* PbCaFe2O6 (P4/mmm): SevenNet-l3i5 (machine-learned potential) unit cell volume 117.4 Å³, number of formula units Z 1
* ScBi3Sb2Se9 (P3m1): r2SCAN+D3(BJ) conventional cell volume (15 atoms) 413.2 Å³
* ordered In0.25Ga0.75Se0.625S0.375 (P3m1): r2SCAN+D3(BJ) volume of the unit cell (16 atoms) 391.9 Å³, volume per atom 24.49 Å³
* cesium peroxide (CsO) (Cmce): PET-OMAD-S (machine-learned potential) unit-cell volume (16 atoms) 400.7 Å³
* RbTl2LuF6 (P21/c): DFT-PBE unit cell volume (Z = 2) 429.2 Å³
* rock-salt titanium monocarbide: AM05 cell volume 79.07 Å³, number of formula units Z 4
* fergusonite lanthanum niobate: r2SCAN+rVV10 unit cell volume (24 atoms) 330.5 Å³
* W6Re2PtC7 (P-6m2): DFT-r2SCAN unit-cell volume (Z = 1) 175.2 Å³
* Li2SnTeO6 (P-31c): DFT-r2SCAN cell volume V 240.4 Å³, number of atoms in the cell 20
* La3Pd2Cu4 (C2/m): DFT-r2SCAN unit cell volume 382.9 Å³, number of atoms in the cell 18
* CdAg (P4/mmm): vdW-DF-C09 unit cell volume (Z = 1) 36.27 Å³
* Tl2TiO3 (Pnma): r2SCAN+rVV10 conventional cell volume (24 atoms) 446.9 Å³
* Ga2Al2P3As (R3m): DFT-PBEsol cell volume (hexagonal axes) 501.1 Å³, number of formula units Z 3
* IrAg2In3 (P2/m): DFT-PBEsol volume of the conventional unit cell (Z = 1) 111.4 Å³, volume per atom 18.56 Å³
* Al3GaO6 (Pc): DFT-HSE06 unit cell volume 170.6 Å³, number of formula units Z 2
* Na2MoOF5 (I4mm): DFT-r2SCAN volume of the conventional unit cell (18 atoms) 278.8 Å³
* WO2F (P4/mmm): r2SCAN+rVV10 volume of the conventional unit cell 57.24 Å³, number of atoms in the cell 4
* SrCu6As2 (P4/mmm): DFT-r2SCAN unit cell volume 144.4 Å³, number of formula units Z 1, volume per atom 16.04 Å³
* Ta2Te5 (C2/m): r2SCAN+rVV10 cell volume V 760.5 Å³, number of formula units Z 4, volume per atom 27.16 Å³
* CaB2O4 (Pbcn): DFT-r2SCAN unit cell volume 307.7 Å³, number of formula units Z 4
* bcc tungsten: DFT-r2SCAN cell volume (2 atoms) 31.81 Å³
* SbTe (P-3m1): rev-vdW-DF2 volume of the unit cell (Z = 2) 129.8 Å³
* La2MgAg4In3 (P-4m2): DFT-r2SCAN volume of the conventional unit cell (10 atoms) 244.1 Å³
* Co2PtSe6 (C2/m): r2SCAN+rVV10 volume of the conventional unit cell (18 atoms) 355.7 Å³
* Ca3SeC3 (P-6m2): DFT-PBEsol unit-cell volume (7 atoms) 129.3 Å³, volume per atom 18.47 Å³
* Bi2SiSe5 (P2_1/c): r2SCAN+rVV10 unit cell volume (64 atoms) 1859 Å³
* SrAu3Si2 (Cmcm): r2SCAN+rVV10 conventional cell volume (24 atoms) 462.0 Å³
* L10 FePt (P4/mmm): EAM (force field) unit cell volume 25.69 Å³, number of formula units Z 1, volume per atom 12.84 Å³
* ordered Cd0.2Zn0.8O (Cm): PET-OMat-S (machine-learned potential) volume of the conventional unit cell 263.9 Å³, number of atoms in the cell 20
* ZrHf2SeS5 (Cm): rev-vdW-DF2 conventional cell volume (18 atoms) 407.7 Å³
* YSc2Au6 (C2/m): DFT-r2SCAN volume of the unit cell (18 atoms) 348.1 Å³
* ordered CdTe0.125Se0.5S0.375 (P3m1): Stillinger-Weber (force field) cell volume 436.8 Å³, number of atoms in the cell 16